Simulation summary

Task: estimate the r2SCAN result for a pair made of a carbon dopant on an aluminum site and hydrogen in an interstitial position in α-Al2O3.
Answer: metastable ε(0/+1) − Ev 1.51 eV and metastable acceptor ionization energy (−1/0) 4.70 eV

Q: What does r2SCAN+rVV10 give for LiOH·H2O (space group C2/m)?
A: The B/G is 2.24, the P-wave velocity VP is 6.25 km/s, the speed of sound (transverse waves) is 3.31 km/s, the Debye-averaged speed of sound is 3.70 km/s, the Debye temperature is 567 K and the κ_min is 1.9 W/m·K.

Task: estimate the r2SCAN result for Mn3NbHf2 (space group Amm2).
Answer: mean atoms-in-molecules (AIM) basin volume for Hf 16.3 Å^3, mean atoms-in-molecules (AIM) basin volume for Nb 19.1 Å^3 and mean atoms-in-molecules (AIM) basin volume for Mn 16.5 Å^3

Task: estimate the r2SCAN result for Al9Zn2Sr3 (space group Immm).
Answer: Drude plasma frequency 4.08 eV, square root of the mean-square Fermi velocity 6.27 ×10⁵ m/s, λ × ρ0 19.7 ×10⁻¹⁶ Ω m², plasma frequency along the direction where it is lowest 3.90 eV, largest intraband plasma frequency 4.34 eV and product of resistivity and electron mean free path along the most favourable axis 17.6 ×10⁻¹⁶ Ω m²

Q: What does r2SCAN give for Pd2Ni7Y3 (space group R-3m)?
A: The mean-field estimate of the ordering temperature is 96 K, the θCW is 94 K and the bandwidth of the spin-wave dispersion is 362 meV.

Task: estimate the HSE06 result for SnPbPoSe (space group R3m).
Answer: calculated Eg^dir 0.27 eV and calculated band-gap energy (incl. SOC) 0.00 eV

Q: What does r2SCAN give for RhCuCa3O6 (space group C2/c)?
A: The magnetization M is 0.0 Bohr magnetons per atom.

Q: What does r2SCAN give for TiSi(111) film on Si(001) substrate, La on the Ti site at the interface (at a coverage of 1.12 × 10¹⁴ atoms cm⁻²) (remark: an idealized interface; this method failed its lab check)?
A: The electron barrier height is 0.36 eV and the hole barrier height is 0.42 eV.

Task: estimate the r2SCAN result for hexagonal MnNiGe (space group P63/mmc).
Answer: shear modulus G 67 GPa and tensile modulus 172 GPa

Task: estimate the PBEsol+DMFT result for a cobalt dopant on a copper site in HfCu2Sr2Se5 (space group C2/m) (with 25% cobalt).
Answer: highest long-lived on-site d-electron moment in the paramagnetic (PM) phase 1.898 μ_B and instantaneous d-shell moment (maximum over sites) 1.991 μ_B

Task: estimate the PBEsol result for zinc-blende GaN (space group F-43m) ((001) in-plane biaxial strain of -2.4%).
Answer: strain-induced change in total energy 11.29 meV/atom and avg. in-plane stress (+ = tension) -6.734 GPa

Q: What does HSE06 give for MoFeSr3O7 (space group I4mm)?
A: The calculated Eg^dir is 1.37 eV.